First-principles data

compound; space group; case; method; result
GaLa3O6; #36; CB electrons; HSE06 + spin-orbit coupling; "peak relaxation-time-normalized power factor at room temperature 2.9 ×10¹⁰ W/(m K² s); peak relaxation-time-normalized power factor at 600 K 7.1 ×10¹⁰ W/(m K² s); peak relaxation-time-normalized power factor at 900 K 11 ×10¹⁰ W/(m K² s)"
Zn2ZrMg; #123; -; r2SCAN; "ε_1 at 633 nm 3.4; imaginary permittivity ε″ at 633 nm 15"
RuTiBa2O6; #225; -; r2SCAN; "Ti atomic magnetic moment μ(Ti) -0.09 μB; Ru atomic magnetic moment μ(Ru) 1.13 μB; O atomic magnetic moment μ(O) 0.10 μB"
ScTm2Tl3Te6; #12; -; r2SCAN+rVV10 shifted to the HSE06 gap; "refractive index n along [010] at λ = 589 nm 3.57; RI at 589 nm (vibration direction 4° from a) 3.58; refractive index at 589 nm for light polarized nearly perpendicular to the ab plane 3.63"